Sc4FeBi (space group C2/c)
functional: DFT-r2SCAN
conventional cell volume (Z = 4): 549.1 Å³

orthorhombic barium titanium tin oxide (Ba2TiSnO6) (space group Pmm2, no. 25)
functional: DFT-PBE
conventional cell volume (10 atoms): 140.7 Å³

orthorhombic Fe2Pd3Ni7 intermetallic (space group Cmmm, no. 65)
functional: EAM (force field)
conventional cell volume (Z = 2): 292.2 Å³

B1 calcium polonide
functional: HSEsol
conventional cell volume (Z = 4): 271.8 Å³

monoclinic AuInSn intermetallic (space group P2/m, no. 10)
functional: PET-MAD-S 1.6 (machine-learned potential)
conventional cell volume: 141.0 Å³
number of formula units Z: 2

tetragonal TaPd6Sn intermetallic (space group P4/mmm, no. 123)
functional: DFT-HSE06
conventional cell volume (8 atoms): 124.5 Å³
volume per atom: 15.56 Å³

rhombohedral aluminum tantalum oxide (Al2TaO5) (space group R-3m, no. 166)
functional: DFT-r2SCAN
conventional cell volume (hexagonal axes): 283.2 Å³
number of atoms in the cell: 24

WMoPt2 (space group P4/mmm)
functional: SOGGA
conventional cell volume: 59.51 Å³
number of atoms in the cell: 4

YZn2Ga2 (space group I4/mmm)
functional: SevenNet-l3i5 (machine-learned potential)
conventional cell volume (Z = 2): 186.1 Å³

zinc-blende GaAs (space group F-43m)
functional: BEEF-vdW
conventional cell volume (8 atoms): 193.8 Å³
volume per atom: 24.22 Å³

Ti3NbB4 (space group Pm)
functional: DFT-r2SCAN
conventional cell volume: 86.56 Å³
number of formula units Z: 1
volume per atom: 10.82 Å³

CaTb2Al2GeTe8 (space group P21/m)
functional: r2SCAN+rVV10
conventional cell volume (28 atoms): 947.0 Å³
volume per atom: 33.82 Å³

monoclinic magnesium zinc telluride (MgZn3Te4) (space group Cm, no. 8)
functional: SevenNet-l3i5+D3(BJ) (machine-learned potential)
conventional cell volume: 473.5 Å³
number of formula units Z: 2

tetragonal cesium rhodium germanide (CsRhGe) (space group P4/nmm, no. 129)
functional: r2SCAN+rVV10
conventional cell volume (6 atoms): 161.3 Å³
volume per atom: 26.89 Å³

orthorhombic Li2Si2O5 (lithium disilicate) (space group Ccc2, no. 37)
functional: DFT-PBEsol
conventional cell volume (Z = 4): 410.7 Å³

orthorhombic MgCdSeS (space group Pmn21, no. 31)
functional: DFT-HSE06
conventional cell volume: 205.6 Å³
number of formula units Z: 2

WNbS3Te (space group P-6m2)
functional: PBE+D3(BJ)
conventional cell volume (12 atoms): 231.7 Å³
volume per atom: 19.31 Å³

monoclinic ZrTi2N3I3 (space group P21/m, no. 11)
functional: r2SCAN+rVV10
conventional cell volume: 397.8 Å³
number of formula units Z: 2

trigonal BiTiSbO6 (space group P312, no. 149)
functional: r2SCAN+rVV10
conventional cell volume: 116.7 Å³
number of atoms in the cell: 9

GeO2 (space group Cc)
functional: DFT-PBE
conventional cell volume: 402.3 Å³
number of atoms in the cell: 24

Ba4BiAs (space group P4/nmm)
functional: DFT-PBE
conventional cell volume: 505.9 Å³
number of atoms in the cell: 12
volume per atom: 42.16 Å³

cubic NaBaPbNbO6 (space group F-43m, no. 216)
functional: DFT-r2SCAN
conventional cell volume: 563.0 Å³
number of atoms in the cell: 40
volume per atom: 14.08 Å³

monoclinic Sn3O4F4 (space group P2/c, no. 13)
functional: r2SCAN+rVV10
conventional cell volume (22 atoms): 282.9 Å³
volume per atom: 12.86 Å³

hexagonal VIr3 intermetallic (space group P63/mmc, no. 194)
functional: DFT-r2SCAN
conventional cell volume: 110.2 Å³
number of formula units Z: 2
volume per atom: 13.78 Å³

Ni2AlZr2N5 (space group P-1)
functional: DFT-r2SCAN
conventional cell volume (40 atoms): 412.0 Å³

monoclinic Sc5AsTe5 (space group C2/m, no. 12)
functional: r2SCAN+rVV10
conventional cell volume: 574.2 Å³
number of formula units Z: 2

Ba2ScPaO6 (space group R-3)
functional: r2SCAN+rVV10
conventional cell volume (hexagonal axes, 30 atoms): 463.2 Å³

NaV2F6 (space group P4/nbm)
functional: r2SCAN+U
conventional cell volume: 239.8 Å³
number of formula units Z: 2

trigonal NiAl2 intermetallic (space group P-3m1, no. 164)
functional: RPBE
conventional cell volume (3 atoms): 42.03 Å³

cubic TiNbMoRu intermetallic (space group F-43m, no. 216)
functional: BEEF-vdW
conventional cell volume: 253.3 Å³
number of atoms in the cell: 16
volume per atom: 15.83 Å³

tetragonal Ti5Mo intermetallic (space group P4/mmm, no. 123)
functional: vdW-DF2
conventional cell volume (Z = 1): 105.9 Å³

orthorhombic tantalum nickel germanide (TaNiGe) (space group Pnma, no. 62)
functional: DFT-PBEsol
conventional cell volume (Z = 4): 165.8 Å³
volume per atom: 13.82 Å³